DFT results

| Compound | Symmetry | Functional | Elastic constant (C11) [GPa] | Elastic constant (C12) [GPa] | Elastic constant (C44) [GPa] |
|---|---|---|---|---|---|
| Pt3Al7 | Im-3m | DFT (r2SCAN) | 251 | 83.0 | 56.9 |